First-principles data

1. amorphous Se-As-Ge (27 at.% As and 5 at.% Ge, balance Se): r2SCAN+rVV10 (remark: a learned potential made the glass; this method failed its lab check; its conductivities tend to be low) κ_AF at 100 K 0.125 W/m·K, κ_AF at 150 K 0.133 W/m·K, κ_AF at 200 K 0.136 W/m·K, κ_AF at 250 K 0.138 W/m·K, κ_AF at 400 K 0.140 W/m·K, κ_AF at 500 K 0.140 W/m·K
2. C18H4F4N4S4 (P-1), at 3 GPa: HSE06+D3 computed bandgap energy 1.7 eV
3. Ag2NiLa (Cmcm): r2SCAN heat of formation -0.2 eV atom⁻¹
4. ordered Hg0.25Cd0.75S (P-43m), Cd-site vacancy: r2SCAN+rVV10 with HSE06 band edges (remark: further charges may be stable) (2+/4+) CTL above the VBM 0.17 eV, (2+/4+) CTL below the CBM 1.49 eV, (0/2+) CTL above the VBM 0.51 eV, (0/2+) CTL below the CBM 1.15 eV, (2-/0) CTL above the VBM 0.87 eV, (2-/0) CTL below the CBM 0.79 eV